[LDA] Bi3SbSeTe5 (#8): unit cell volume = 621.3 Å³, number of atoms in the cell = 20